Computed values

We ran DFT-r2SCAN on Sr2AgMoO6 (P21/c) and found that its cell volume per atom is 13.5 Å3/atom.